Simulation summary

1. In(101)/Ti-terminated orthorhombic perovskite-structured CaTiO3(010): r2SCAN+rVV10 interfacial distance 2.45 Å
2. Zn(0001)/TiO2(110) (rutile type): r2SCAN+rVV10 interfacial distance 2.29 Å
3. Ru(0001)/cubic perovskite-structured KTaO3(110): r2SCAN+rVV10 interfacial distance 1.57 Å
4. Al3Sc(111) on TaN(10−11) (ε-TaN structure): r2SCAN+rVV10 interfacial distance 1.62 Å
5. CoAl(110)/orthorhombic perovskite-structured CaZrO3(001): r2SCAN+rVV10 interfacial distance 1.49 Å
6. Al(001)/Al2O3(0001) (corundum type): r2SCAN+rVV10 interfacial distance 2.10 Å
7. Pd(001)/V-terminated 211 MAX-structured V2AlC(0001): r2SCAN+rVV10 interfacial distance 2.05 Å
8. Rh(001)/SrO-terminated cubic perovskite-structured SrTiO3(001): r2SCAN+rVV10 interfacial distance 2.34 Å